DFT results

Task: estimate the r²SCAN result for YNbPt6 in P4/mmm (remark: metallic, and in good metals electrons carry most of the heat).
Answer: Pugh's ductility index (B/G) 2.22, longitudinal speed of sound 4.55 km s⁻¹, shear wave velocity 2.41 km s⁻¹, average sound velocity 2.70 km s⁻¹, Debye temperature θ_D 316 K and lower limit of lattice thermal conductivity 0.81 W m⁻¹ K⁻¹

Task: estimate the r²SCAN result for FeCoIrAl in No. 216 (remark: metallic, and in good metals electrons carry most of the heat).
Answer: Pugh's ductility index (B/G) 2.19, longitudinal speed of sound 5.68 km s⁻¹, shear wave velocity 3.03 km s⁻¹, average sound velocity 3.38 km s⁻¹, Debye temperature θ_D 432 K and lower limit of lattice thermal conductivity 1.2 W m⁻¹ K⁻¹

Task: estimate the r²SCAN result for SrCa3S4 in No. 123.
Answer: Pugh's ductility index (B/G) 1.45, longitudinal speed of sound 6.26 km s⁻¹, shear wave velocity 3.75 km s⁻¹, average sound velocity 4.15 km s⁻¹, Debye temperature θ_D 427 K and lower limit of lattice thermal conductivity 0.91 W m⁻¹ K⁻¹

Q: What does r²SCAN+U give for CoAl4B2O10 in No. 14?
A: The Pugh's ductility index (B/G) is 1.58, the longitudinal speed of sound is 10.2 km s⁻¹, the shear wave velocity is 6.00 km s⁻¹, the average sound velocity is 6.65 km s⁻¹, the Debye temperature θ_D is 976 K and the lower limit of lattice thermal conductivity is 3.0 W m⁻¹ K⁻¹.

Task: estimate the r²SCAN result for Ni2CuSn4 in No. 166 (remark: metallic, and in good metals electrons carry most of the heat).
Answer: Pugh's ductility index (B/G) 2.08, longitudinal speed of sound 4.45 km s⁻¹, shear wave velocity 2.41 km s⁻¹, average sound velocity 2.69 km s⁻¹, Debye temperature θ_D 302 K and lower limit of lattice thermal conductivity 0.73 W m⁻¹ K⁻¹

Q: What does r²SCAN give for Ca2Ru3O8 in No. 12?
A: The Pugh's ductility index (B/G) is 2.86, the longitudinal speed of sound is 6.24 km s⁻¹, the shear wave velocity is 3.05 km s⁻¹, the average sound velocity is 3.42 km s⁻¹, the Debye temperature θ_D is 436 K and the lower limit of lattice thermal conductivity is 1.3 W m⁻¹ K⁻¹.

Task: estimate the r²SCAN result for YHfNi2As2 in No. 194 (remark: metallic, and in good metals electrons carry most of the heat).
Answer: Pugh's ductility index (B/G) 1.84, longitudinal speed of sound 5.20 km s⁻¹, shear wave velocity 2.92 km s⁻¹, average sound velocity 3.25 km s⁻¹, Debye temperature θ_D 377 K and lower limit of lattice thermal conductivity 0.93 W m⁻¹ K⁻¹

Task: estimate the r²SCAN result for CsHg2 in No. 74 (remark: metallic, and in good metals electrons carry most of the heat).
Answer: Pugh's ductility index (B/G) 2.85, longitudinal speed of sound 1.50 km s⁻¹, shear wave velocity 0.73 km s⁻¹, average sound velocity 0.83 km s⁻¹, Debye temperature θ_D 73 K and lower limit of lattice thermal conductivity 0.15 W m⁻¹ K⁻¹

Task: estimate the r²SCAN+rVV10 result for rock salt EuSe in No. 225.
Answer: Pugh's ductility index (B/G) 1.39, longitudinal speed of sound 3.77 km s⁻¹, shear wave velocity 2.28 km s⁻¹, average sound velocity 2.52 km s⁻¹, Debye temperature θ_D 247 K and lower limit of lattice thermal conductivity 0.50 W m⁻¹ K⁻¹
Experiment gives it a Debye temperature of 176 K (cubic).

Q: What does r²SCAN give for Y6CSe2S3 in No. 12 (remark: metallic, and in good metals electrons carry most of the heat)?
A: The Pugh's ductility index (B/G) is 1.54, the longitudinal speed of sound is 5.60 km s⁻¹, the shear wave velocity is 3.30 km s⁻¹, the average sound velocity is 3.66 km s⁻¹, the Debye temperature θ_D is 391 K and the lower limit of lattice thermal conductivity is 0.88 W m⁻¹ K⁻¹.

Task: estimate the r²SCAN+rVV10 result for AgC4N3 in No. 46.
Answer: Pugh's ductility index (B/G) 6.89, longitudinal speed of sound 3.55 km s⁻¹, shear wave velocity 1.24 km s⁻¹, average sound velocity 1.41 km s⁻¹, Debye temperature θ_D 171 K and lower limit of lattice thermal conductivity 0.56 W m⁻¹ K⁻¹

Task: estimate the r²SCAN result for ErNi4Au in No. 216 (remark: metallic, and in good metals electrons carry most of the heat).
Answer: Pugh's ductility index (B/G) 2.20, longitudinal speed of sound 4.68 km s⁻¹, shear wave velocity 2.49 km s⁻¹, average sound velocity 2.78 km s⁻¹, Debye temperature θ_D 347 K and lower limit of lattice thermal conductivity 0.94 W m⁻¹ K⁻¹

Q: What does r²SCAN give for MnFeGe in Pnma (remark: metallic, and in good metals electrons carry most of the heat)?
A: The Pugh's ductility index (B/G) is 2.17, the shear wave velocity is 2.90 km s⁻¹, the average sound velocity is 3.24 km s⁻¹, the Debye temperature θ_D is 406 K and the lower limit of lattice thermal conductivity is 1.1 W m⁻¹ K⁻¹.

Task: estimate the r²SCAN result for Sc4BSeS2 in No. 119 (remark: metallic, and in good metals electrons carry most of the heat).
Answer: Pugh's ductility index (B/G) 1.38, longitudinal speed of sound 7.02 km s⁻¹, shear wave velocity 4.26 km s⁻¹, average sound velocity 4.71 km s⁻¹, Debye temperature θ_D 537 K and lower limit of lattice thermal conductivity 1.3 W m⁻¹ K⁻¹

Q: What does r²SCAN give for Sr4Al5 in No. 194 (remark: metallic, and in good metals electrons carry most of the heat)?
A: The Pugh's ductility index (B/G) is 1.44, the longitudinal speed of sound is 4.78 km s⁻¹, the shear wave velocity is 2.87 km s⁻¹, the average sound velocity is 3.17 km s⁻¹, the Debye temperature θ_D is 309 K and the lower limit of lattice thermal conductivity is 0.62 W m⁻¹ K⁻¹.

Task: estimate the r²SCAN result for K4RuO4 in No. 87.
Answer: Pugh's ductility index (B/G) 2.15, longitudinal speed of sound 4.14 km s⁻¹, shear wave velocity 2.22 km s⁻¹, average sound velocity 2.48 km s⁻¹, Debye temperature θ_D 281 K and lower limit of lattice thermal conductivity 0.69 W m⁻¹ K⁻¹

Task: estimate the r²SCAN result for Ca4TiTa3N8 in R-3m (remark: metallic, and in good metals electrons carry most of the heat).
Answer: Pugh's ductility index (B/G) 1.33, longitudinal speed of sound 7.43 km s⁻¹, shear wave velocity 4.55 km s⁻¹, average sound velocity 5.02 km s⁻¹, Debye temperature θ_D 654 K and lower limit of lattice thermal conductivity 1.8 W m⁻¹ K⁻¹

Task: estimate the r²SCAN result for Y2ScRhAl3Si2 in Amm2 (remark: metallic, and in good metals electrons carry most of the heat).
Answer: Pugh's ductility index (B/G) 1.35, longitudinal speed of sound 6.82 km s⁻¹, shear wave velocity 4.17 km s⁻¹, average sound velocity 4.60 km s⁻¹, Debye temperature θ_D 518 K and lower limit of lattice thermal conductivity 1.2 W m⁻¹ K⁻¹

Q: What does r²SCAN give for Zr3PS3 in No. 214?
A: The Pugh's ductility index (B/G) is 1.42, the longitudinal speed of sound is 5.94 km s⁻¹, the shear wave velocity is 3.57 km s⁻¹, the average sound velocity is 3.95 km s⁻¹, the Debye temperature θ_D is 432 K and the lower limit of lattice thermal conductivity is 0.98 W m⁻¹ K⁻¹.

Q: What does r²SCAN give for Ti8FeCu3 in No. 123 (remark: metallic, and in good metals electrons carry most of the heat)?
A: The Pugh's ductility index (B/G) is 2.18, the longitudinal speed of sound is 6.21 km s⁻¹, the shear wave velocity is 3.31 km s⁻¹, the average sound velocity is 3.70 km s⁻¹, the Debye temperature θ_D is 447 K and the lower limit of lattice thermal conductivity is 1.2 W m⁻¹ K⁻¹.

Q: What does r²SCAN give for TaPdAu in No. 44 (remark: metallic, and in good metals electrons carry most of the heat)?
A: The Pugh's ductility index (B/G) is 2.61, the longitudinal speed of sound is 4.49 km s⁻¹, the shear wave velocity is 2.26 km s⁻¹, the average sound velocity is 2.53 km s⁻¹, the Debye temperature θ_D is 298 K and the lower limit of lattice thermal conductivity is 0.78 W m⁻¹ K⁻¹.

Task: estimate the r²SCAN result for Sc2Pd3Ge2 in No. 12 (remark: metallic, and in good metals electrons carry most of the heat).
Answer: Pugh's ductility index (B/G) 2.67, longitudinal speed of sound 4.89 km s⁻¹, shear wave velocity 2.45 km s⁻¹, average sound velocity 2.74 km s⁻¹, Debye temperature θ_D 318 K and lower limit of lattice thermal conductivity 0.82 W m⁻¹ K⁻¹

Q: What does r²SCAN give for W2Ru6B in No. 225 (remark: metallic, and in good metals electrons carry most of the heat)?
A: The Pugh's ductility index (B/G) is 1.79, the longitudinal speed of sound is 6.42 km s⁻¹, the shear wave velocity is 3.63 km s⁻¹, the average sound velocity is 4.04 km s⁻¹, the Debye temperature θ_D is 507 K and the lower limit of lattice thermal conductivity is 1.4 W m⁻¹ K⁻¹.

Task: estimate the r²SCAN+rVV10 result for KI2 in No. 12.
Answer: Pugh's ductility index (B/G) 2.23, longitudinal speed of sound 2.21 km s⁻¹, shear wave velocity 1.17 km s⁻¹, average sound velocity 1.31 km s⁻¹, Debye temperature θ_D 109 K and lower limit of lattice thermal conductivity 0.20 W m⁻¹ K⁻¹

Q: What does r²SCAN give for Ca2LaZn2In2 in No. 166 (remark: metallic, and in good metals electrons carry most of the heat)?
A: The Pugh's ductility index (B/G) is 1.22, the longitudinal speed of sound is 3.91 km s⁻¹, the shear wave velocity is 2.45 km s⁻¹, the average sound velocity is 2.69 km s⁻¹, the Debye temperature θ_D is 266 K and the lower limit of lattice thermal conductivity is 0.54 W m⁻¹ K⁻¹.

Q: What does r²SCAN+rVV10 give for C16H26B2N2O8 in P1?
A: The Pugh's ductility index (B/G) is 2.07, the longitudinal speed of sound is 4.31 km s⁻¹, the shear wave velocity is 2.34 km s⁻¹, the average sound velocity is 2.61 km s⁻¹, the Debye temperature θ_D is 384 K and the lower limit of lattice thermal conductivity is 1.2 W m⁻¹ K⁻¹.

Q: What does r²SCAN+rVV10 give for Ca5Te4S in No. 71?
A: The Pugh's ductility index (B/G) is 1.50, the longitudinal speed of sound is 4.53 km s⁻¹, the shear wave velocity is 2.69 km s⁻¹, the average sound velocity is 2.98 km s⁻¹, the Debye temperature θ_D is 285 K and the lower limit of lattice thermal conductivity is 0.57 W m⁻¹ K⁻¹.

Task: estimate the r²SCAN+rVV10 result for SrPdPtBi2 in No. 11 (remark: metallic, and in good metals electrons carry most of the heat).
Answer: Pugh's ductility index (B/G) 4.61, longitudinal speed of sound 3.10 km s⁻¹, shear wave velocity 1.27 km s⁻¹, average sound velocity 1.44 km s⁻¹, Debye temperature θ_D 146 K and lower limit of lattice thermal conductivity 0.37 W m⁻¹ K⁻¹

Task: estimate the r²SCAN result for Sr2ScAg3Sn4 in P-4m2 (remark: metallic, and in good metals electrons carry most of the heat).
Answer: Pugh's ductility index (B/G) 2.43, longitudinal speed of sound 3.69 km s⁻¹, shear wave velocity 1.90 km s⁻¹, average sound velocity 2.13 km s⁻¹, Debye temperature θ_D 213 K and lower limit of lattice thermal conductivity 0.47 W m⁻¹ K⁻¹

Task: estimate the r²SCAN result for La2NiPd3Ge4 in No. 115 (remark: metallic, and in good metals electrons carry most of the heat).
Answer: Pugh's ductility index (B/G) 3.34, longitudinal speed of sound 4.46 km s⁻¹, shear wave velocity 2.06 km s⁻¹, average sound velocity 2.32 km s⁻¹, Debye temperature θ_D 259 K and lower limit of lattice thermal conductivity 0.67 W m⁻¹ K⁻¹

Task: estimate the r²SCAN result for PtCu6Au in P4/mmm (remark: metallic, and in good metals electrons carry most of the heat).
Answer: Pugh's ductility index (B/G) 2.73, longitudinal speed of sound 4.56 km s⁻¹, shear wave velocity 2.26 km s⁻¹, average sound velocity 2.54 km s⁻¹, Debye temperature θ_D 324 K and lower limit of lattice thermal conductivity 0.93 W m⁻¹ K⁻¹

Task: estimate the r²SCAN result for Zr5Rh4Zn in No. 123 (remark: metallic, and in good metals electrons carry most of the heat).
Answer: Pugh's ductility index (B/G) 4.05, longitudinal speed of sound 4.93 km s⁻¹, shear wave velocity 2.12 km s⁻¹, average sound velocity 2.40 km s⁻¹, Debye temperature θ_D 274 K and lower limit of lattice thermal conductivity 0.75 W m⁻¹ K⁻¹